When Cu₂SnBr₃Cl₃ (space group R3, rhombohedral) is calculated with HSE06 hybrid DFT, the total spin moment is 0.00 μB per formula unit.
We ran r2SCAN meta-GGA on LiNb₈B₃O₈ (space group P3̄m1, trigonal) and found that its magnetic moment is 0.00 μB per formula unit.